First-principles data

| Formula | Symmetry | Method | Result |
|---|---|---|---|
| tetragonal YPtGa2Al4 | P4/mmm | r2SCAN | unit cell volume (Z = 1) 145.1 Å³ |
| orthorhombic Li4Mn3O8 | F222 | r2SCAN | volume of the unit cell 512.4 Å³; number of formula units Z 4; volume per atom 8.540 Å³ |
| rhombohedral BeCdZn2Se4 | R3m | r2SCAN | unit cell volume (hexagonal axes) 546.3 Å³; number of atoms in the cell 24 |
| monoclinic SiGe | P21 | Tersoff (force field) | unit cell volume 237.8 Å³; number of formula units Z 6; volume per atom 19.82 Å³ |